| Compound | Space group | Method | Result |
|---|---|---|---|
| intermetallic Sr₅Ca₂ | C2/c | r²SCAN | worst-axis ρ0λ 247 ×10⁻¹⁶ Ω m² |
| rubidium gold oxide (Rb₄AuO) | Cmcm | r²SCAN+rVV10 | worst-axis ρ0λ 291 ×10⁻¹⁶ Ω m² |
| Sc2IrSi | P21/m | r²SCAN | worst-axis ρ0λ 44.8 ×10⁻¹⁶ Ω m² |
| La2Co | P-1 | r²SCAN | worst-axis ρ0λ 44.2 ×10⁻¹⁶ Ω m²; current spin polarization 29 % |
| intermetallic V₃Ir₂Pt | Imma | r²SCAN | worst-axis ρ0λ 16.4 ×10⁻¹⁶ Ω m²; current spin polarization -4 % |
| tantalum nickel germanide (TaNi₁₂Ge₃) | P4/mmm | r²SCAN | worst-axis ρ0λ 115 ×10⁻¹⁶ Ω m² |
| ZrCuZn5 | P4/mmm | r²SCAN | worst-axis ρ0λ 12.9 ×10⁻¹⁶ Ω m² |
| intermetallic MnNi₅Pt₆ | Cmmm | r²SCAN | worst-axis ρ0λ 11.1 ×10⁻¹⁶ Ω m²; current spin polarization 54 % |
| calcium nickel zinc germanide (Ca₂NiZn₃Ge₄) | P-4m2 | r²SCAN | worst-axis ρ0λ 22.4 ×10⁻¹⁶ Ω m² |
| Zr2NbZn6 | P6/mmm | r²SCAN | worst-axis ρ0λ 19.4 ×10⁻¹⁶ Ω m² |
| intermetallic Ru₃RhGa₄ | Pmmm | r²SCAN | worst-axis ρ0λ 12.7 ×10⁻¹⁶ Ω m² |
| intermetallic PrGa | Cmcm | r²SCAN | worst-axis ρ0λ 28.6 ×10⁻¹⁶ Ω m²; current spin polarization 16 % |
| Sc3Pd2Zn | P4/mmm | r²SCAN | worst-axis ρ0λ 22.4 ×10⁻¹⁶ Ω m² |
| calcium copper indium germanide (Ca₃CuIn₃Ge₂) | P-62m | r²SCAN | worst-axis ρ0λ 39.7 ×10⁻¹⁶ Ω m² |
| MgIrSn | P4/nmm | r²SCAN | worst-axis ρ0λ 18.5 ×10⁻¹⁶ Ω m² |
| La₄O₂Se₃ | C2/m | r²SCAN | worst-axis ρ0λ 170 ×10⁻¹⁶ Ω m² |